Computed values

When gamma-WO₃ is calculated with HSE06, on the structure from r2SCAN+U, of the electrons alone, at long wavelengths, the refractive index n (HSE06) is 2.235 and the HSE06-calculated refractive-index anisotropy Δn is 0.260. Experimentally, WO3 (P21/c) has a refractive index of 2.5 (single crystal, 298 K, mean of principal indices, modified Chaulnes method) and a size of the birefringence of 0.42 (single crystal, 298 K, maximum birefringence, modified Chaulnes method).